First-principles data

Within r²SCAN, tetragonal Hf<sub>2</sub>Ni<sub>4</sub>Sb<sub>4</sub>Zr (No. 121) (remark: signs depend on the cell's orientation) is found to have a Pockels coefficient (r41) of 1.11 pm/V and a Pockels coefficient (r63) of 1.08 pm/V. Within r²SCAN, orthorhombic InMg<sub>5</sub>Sn<sub>6</sub> (No. 71) is found to have a width of hyperbolic range of 0.00 eV and a mean interband ε2 from 800 to 2500 nm of 47. tetragonal Cr<sub>12</sub>Cu<sub>3</sub>Ga<sub>2</sub>Se<sub>24</sub> (No. 119) was studied in r²SCAN, where its nearest neighbours (Cu–Se) equals 2.38 Å, its nearest neighbours (Ga–Se) equals 2.41 Å and its nearest neighbours (Cr–Se) equals 2.47 Å. triclinic Li<sub>5</sub>O<sub>4</sub>Pt (No. 2) was studied in r²SCAN, where its distance to the next valence band of its spin equals 0.11 eV.